Formula	Space group	Case	Theory	Remark	net spin moment [μB per atom]
AgRu3O12	R3c	-	DFT-r2SCAN	-	0.06
Mn2Cu9Sb	P4/mmm	at 4.5 GPa	DFT-PBEsol	-	0.68
monoclinic AlRuO4	P2/c, #13	-	DFT-r2SCAN	-	0.00
Ti6RuBi2	P-62m	-	DFT-r2SCAN	-	0.00
triclinic K2NiPd3F12	P1, #1	-	r²SCAN+U	-	0.00
Sr4MgV3O12	I4/mmm	-	r²SCAN+U	-	0.00
monoclinic Ni2Cu49Ge6	Cm, #8	-	DFT-PBEsol	-	0.00
orthorhombic Sc3Mn2PdGe3	Amm2, #38	-	DFT-r2SCAN	-	0.00
tetragonal Sc4TiN5	I4/mmm, #139	-	r²SCAN+rVV10	-	0.00
MAX-phase V2GaN	-	-	DFT-r2SCAN	-	0.00
triclinic Fe7O4(PO4)4	P-1, #2	-	r²SCAN+U	-	0.13
CaPt4In6	I-42m	-	DFT-r2SCAN	-	0.00
rhombohedral La2SnSe	R-3m, #166	-	DFT-r2SCAN	-	0.00
ε-Ag2V4O11	-	-	DFT-r2SCAN	-	0.00
monoclinic Na2CuFeO4	P2/m, #10	-	r²SCAN+U	the magnetic order is undecided	0.00
monoclinic VSn2TaTe2Se6	Pm, #6	-	rev-vdW-DF2	-	0.04
tetragonal ThB4	P4/mbm, #127	-	r²SCAN+rVV10	-	0.00
trigonal Ti3C2N	P-3m1, #164	-	DFT-r2SCAN	-	0.00
orthorhombic PdGaF7	Imma, #74	-	r²SCAN+rVV10	-	0.00
Ba2Sr6MnTi7O24	Cmm2	-	r²SCAN+U	-	0.00
monoclinic MgWO4	-	-	r²SCANh	-	0.00
tetragonal ScZr2In	P4/mmm, #123	-	DFT-r2SCAN	-	0.00
orthorhombic Pt3Fe2Ni2	Imm2, #44	at 15 GPa	DFT-PBEsol	-	1.00
tetragonal MgMnPdPt	I-4m2, #119	-	DFT-r2SCAN	-	0.00
triclinic ordered Ta0.25Nb0.75Mn2	P1, #1	-	DFT-r2SCAN	-	0.04
triclinic FeWCl7	P1, #1	-	rev-vdW-DF2	-	0.33
monoclinic In4S3	P2/m, #10	-	DFT-r2SCAN	-	0.00
breathing pyrochlore LiInCr4O8	-	-	r²SCAN+U	-	0.00
monoclinic CoRuF5	C2/c, #15	-	r²SCAN+U	-	0.00
hexagonal NaNbS2	P6_3/mmc, #194	-	r²SCAN+rVV10	-	0.00
orthorhombic Cs2MnSiSe4	Fddd, #70	-	r²SCAN+rVV10	-	0.00
Nb6Fe7 mu phase	-	-	DFT-HSE06	-	1.36